Computed values

Crystal & Space group & System & Functional & Result \\
\hline
BiHg$_2$I$_2$ & P$\bar{1}$ & - & r2SCAN+rVV10 & ⟨V$_{Bader}$⟩(Bi) 32.7 Å^3; ⟨V$_{Bader}$⟩(Hg) 30.8 Å^3; ⟨V$_{Bader}$⟩(I) 43.0 Å^3 \\
Hf$_6$C$_5$O & C2/m & - & r2SCAN meta-GGA & bare intraband plasma frequency ħω_p 5.15 eV; lowest volume plasmon energy E$_p$ 21.36 eV; solar absorptance of an opaque sample 52 %; visible light transmittance of a 10 nm film 51 %; width of the energy range where the principal components of Re ε differ in sign 0.00 eV; mean interband ε″ (800–2500 nm) 9.1 \\
CaLaAsSe & R3m & - & SevenNet-l3i5 (machine-learned potential) & atomic volume 28.4 Å^3/atom \\
AgHg$_2$GaTe$_4$ & I$\bar{4}$2m & - & r2SCAN+rVV10 & ΔE$_{hull}$ 3 meV/atom; cohesive energy 2.44 eV atom⁻¹; density 6.98 g/cc; SOC-corrected formation energy -0.234 eV atom⁻¹ \\
La$_2$RhZn$_5$ & Cmcm & - & r2SCAN meta-GGA & electronic density of states at the Fermi level N(E$_F$) 0.61 per eV per atom \\
AsP$_4$ & Cmc2$_1$ & - & HSEsol & total magnetic moment per atom 0.00 μ_B/atom \\
CaLaAgTe$_3$ & P2$_1$/m & lanthanum-on-calcium antisite (LaCa), growth conditions giving the lowest defect formation energy & r2SCAN+rVV10 with HSE06 band edges & midgap formation energy 0.12 eV \\
Cu$_3$O$_2$F$_2$ & P2$_1$/c & - & r2SCAN meta-GGA & Cu phonon band center 205 cm^-1; O phonon band center 484 cm^-1; F phonon band center 244 cm^-1 \\